SiGe$_5$P$_8$ in Pm by PBE → volume of the conventional unit cell 325.8 Å³, number of formula units Z 1, volume per atom 23.27 Å³
NiCo$_3$O$_3$F$_2$ in P3m1 by r2SCAN+rVV10 → unit cell volume (Z = 1) 90.18 Å³